DFT results

* Rb3Al2H3F6 (space group P63/m, hexagonal), (10-10) surface plane: r2SCAN+rVV10 surface semilocal ionisation energy 4.99 eV, surface semilocal electron affinity 0.42 eV
* Ba2CdTeO6 (space group I4/m, tetragonal), (1 0 1) surface plane, against: water: r2SCAN+rVV10 (remark: about 1.7 eV more on a face of like energy) surface semilocal ionisation energy 4.77 eV, surface semilocal electron affinity 2.78 eV